First-principles data

| compound | symmetry | method | result |
|---|---|---|---|
| BeCdGe$_{2}$Sb$_{4}$ | I-4, No. 82 | r²SCAN | volume of the unit cell 453.9 Å³; number of atoms in the cell 16 |
| Ag$_{3}$F$_{2}$ | C2/m, No. 12 | HSE | unit-cell volume (20 atoms) 339.8 Å³ |
| NaGe5 | P-421m | GGA-PBEsol | cell volume V (12 atoms) 245.8 Å³; volume per atom 20.48 Å³ |
| Sr(ClO2)2 | Ccce | r²SCAN | conventional cell volume 452.2 Å³; number of atoms in the cell 28 |
| CaGa$_{4}$O$_{7}$ | C2/c, No. 15 | r2SCANh | unit-cell volume 645.6 Å³; number of atoms in the cell 48 |
| ZnCd3S4 | I-42m | r²SCAN | cell volume 381.2 Å³; number of formula units Z 2; volume per atom 23.82 Å³ |
| Sc$_{6}$WC$_{6}$ | R-3, No. 148 | r²SCAN | cell volume (hexagonal axes) 517.1 Å³; number of atoms in the cell 39 |
| Ag$_{7}$Au$_{2}$Cu | Pm, No. 6 | EAM (force field) | volume of the unit cell 165.0 Å³; number of formula units Z 1; volume per atom 16.50 Å³ |
| NbSn2S5Se | P3m1 | PBE+D3(BJ) | volume of the conventional unit cell (Z = 1) 194.5 Å³ |
| UPSe | P4/nmm, No. 129 | SevenNet-l3i5 (machine-learned potential) | unit cell volume (Z = 2) 124.9 Å³; volume per atom 20.81 Å³ |
| Li$_{3}$ScBr$_{6}$ | C2, No. 5 | HSE | unit cell volume 525.8 Å³; number of formula units Z 2 |
| ordered Ga$_{0.25}$Sc$_{0.75}$N | Cmmm, No. 65 | GGA-PBE | unit cell volume 177.8 Å³; number of atoms in the cell 16 |